Simulation summary

When Na4PrPu3S8 (R-3m) is calculated with r2SCAN, the effective hole mass parallel to the ab plane is 31 m₀.
When Cu₂MgMnS₄ (I4̄2m) is calculated with r²SCAN with spin–orbit coupling, the net spin magnetization is 0.23 T.
When KZnSb (P63/mmc) (at 300 K) is calculated with r²SCAN+rVV10, the median speed of the phonons responsible for heat conduction along the hardest heat-flow direction is 1.5 km s⁻¹ and the median lifetime of heat-carrying phonons along the direction of lowest thermal conductivity is 15 ps.
When Cs₁₇Pr₁₈CuS₃₆ (Amm2) is calculated with HSEsol, the theoretical density is 4.52 g/cc and the ΔE vs. competing phases is 21 meV atom⁻¹.
We ran r2SCAN on TlBS₂ (R3̄m) and found that its energy above the hull (EAH) is 0.0 meV atom⁻¹, its cohesive energy per atom is 4.10 eV atom⁻¹, its theoretical density is 5.42 g/cc and its formation energy with SOC is -0.518 eV atom⁻¹.
We ran PBEsol on Co4Pd3 (C2/m) (no spin) and found that its average DOS within approximately ±0.2 eV of the Fermi level is 2.696 states/eV per atom.
We ran r2SCAN on HfSnO₄ (Cmmm) and found that its 2p orbital population per O atom (occupied states) is 5.0 and its normalized first moment of the occupied O 2p projected density of states about the VBM is -2.36 eV.
When an I4/mmm In(001) contact to Pca2₁ HfO₂(100) is calculated with r²SCAN+rVV10 with HSE06 band edges (remark: this method failed a lab check: a barrier's change between two metals on one substrate), the n-type barrier height is 1.49 eV and the p-type barrier height is 4.55 eV.
We ran r2SCAN on Cs₃NaGe₉ (P4) and found that its net spin moment is 0.00 μB per atom.
We ran r²SCAN+U on Zn2FeScO5 (Pnma) and found that its computed Eg^dir is 2.87 eV.
We ran HSE06 on Rb₃NaIrO₆ (R3̄c) and found that its computed Eg^dir is 1.33 eV.
When Er on In's site in BaInGaF6 (P3m1) is calculated with HSE06 (remark: further charges may be stable; 4f levels left out), the (2+/0) defect level above the top of the valence band is 2.49 eV and the (2+/0) defect level below the bottom of the conduction band is 2.32 eV.
When C₁₀H₁₇NO (P1̄) is calculated with r²SCAN with spin–orbit coupling, the VB spin splitting is 0.00 meV, the valence-band spin-splitting coefficient α is 0.00 eV Å, the spin splitting of the conduction band is 0.00 meV and the conduction-band spin-splitting coefficient α is 0.00 eV Å.
We ran r2SCAN on Cd2SnS2Te (P3m1) and found that its min. optical phonon freq. at Γ (imag. as negative) is 42.17 cm^-1.
When Ba₆In₂Ga (P4₂/mnm) is calculated with r2SCAN, the average volume per atom is 44.4 A^3/atom.
We ran r²SCAN with spin–orbit coupling on RuIn3 (P42/mnm) (remark: The undoped crystal's own electrons and holes change the coefficient by 10 μV/K or more up to 10¹⁹ per cm³ at 600 K and up to 10²⁰ at 900 K, and the second set's often at heavier doping and lower temperature too. Those values hang on the gap, and on giving electrons and holes the same relaxation time. HSE06 gives these bands a gap of 0.56 eV) and found that its intrinsic thermopower at 300 K is 339 uV/K, its intrinsic thermopower at 600 K is 233 uV/K and its intrinsic thermopower at 900 K is 167 uV/K.